DFT results

C32H26CoF6N2O6 (No. 2); r2SCAN+rVV10 shifted to the HSE06 gap; n_∞: 1.72; clamped-ion dielectric permittivity ε(∞): 2.96; RI at 589 nm: 1.77; long-wavelength birefringence: 0.335; 589 nm birefringence: 0.393; Abbe number V_d: 19
BaSrNiWO6 (F-43m); r2SCAN+U shifted to the HSE06 gap; n_∞: 2.15; clamped-ion dielectric permittivity ε(∞): 4.61; RI at 589 nm: 2.21; Abbe number V_d: 25; E_onset (direct absorption, α = 1/μm): 4.67 eV; theoretical E_onset − E_g: 0.13 eV